C16H28Cl2N4PdS2 (space group No. 2) by r2SCAN+rVV10 shifted to the HSE06 gap => refractive index in the long-wavelength limit 1.72, high-frequency dielectric constant 2.95, refractive index at 589 nm 1.75, optical anisotropy Δn in the long-wavelength limit 0.095, 589 nm birefringence 0.099, Abbe number 36
LiIn2PaSe4 (space group No. 10) by r2SCAN+rVV10 shifted to the HSE06 gap => refractive index in the long-wavelength limit 3.05, high-frequency dielectric constant 9.30, refractive index at 589 nm 3.65, optical anisotropy Δn in the long-wavelength limit 0.460, 589 nm birefringence 0.594, energy at which direct absorption first reaches 1 per micrometre 1.71 eV
C19H11BrN2O3 (space group P-1) by r2SCAN+rVV10 shifted to the HSE06 gap => refractive index in the long-wavelength limit 1.82, high-frequency dielectric constant 3.32, refractive index at 589 nm 1.89, optical anisotropy Δn in the long-wavelength limit 0.407, 589 nm birefringence 0.490, Abbe number 14
C14H18Cl2N2Pt (space group No. 14) by r2SCAN+rVV10 shifted to the HSE06 gap => refractive index in the long-wavelength limit 1.82, high-frequency dielectric constant 3.30, refractive index at 589 nm 1.86, optical anisotropy Δn in the long-wavelength limit 0.273, 589 nm birefringence 0.315, Abbe number 24
Cs2NaTbCl6 (space group Fm-3m) by r2SCAN+rVV10 shifted to the HSE06 gap (remark: 4f levels left out) => refractive index in the long-wavelength limit 1.68, high-frequency dielectric constant 2.81, refractive index at 589 nm 1.70, Abbe number 45, energy at which direct absorption first reaches 1 per micrometre 6.72 eV, calculated optical absorption onset relative to Eg 0.17 eV
Cs3Tl2PuO6 (space group No. 12) by r2SCAN shifted to the HSE06 gap => refractive index in the long-wavelength limit 2.11, high-frequency dielectric constant 4.47, refractive index at 589 nm 2.22, optical anisotropy Δn in the long-wavelength limit 0.100, 589 nm birefringence 0.128, Abbe number 12
ordered Bi2Te0.5S2.5 (space group No. 12) by r2SCAN shifted to the HSE06 gap + SOC => refractive index in the long-wavelength limit 5.31, high-frequency dielectric constant 28.2, refractive index at 589 nm 3.39, optical anisotropy Δn in the long-wavelength limit 1.915, 589 nm birefringence 0.854, energy at which direct absorption first reaches 1 per micrometre 0.37 eV
ErZnAsO (space group No. 129) by r2SCAN shifted to the HSE06 gap => refractive index in the long-wavelength limit 3.04, high-frequency dielectric constant 9.21, refractive index at 589 nm 3.42, optical anisotropy Δn in the long-wavelength limit 0.167, 589 nm birefringence 0.339, energy at which direct absorption first reaches 1 per micrometre 2.37 eV